Calculations on Zn3STe2 [P3m1] with HSE yield a computed direct gap E_g,dir of 1.214 eV.
With HSE, we obtain for Mg2Hg3ZnS6 [P3m1] (on the lattice of Cd2Hg3ZnS6) a computed direct gap E_g,dir of 1.379 eV.
Calculations on PdRb2F3Cl [Amm2] with optB88-vdW yield a computed direct gap E_g,dir of 1.493 eV.
Calculations on BaK2O2 [P-3m1] with HSE yield a computed direct gap E_g,dir of 3.703 eV.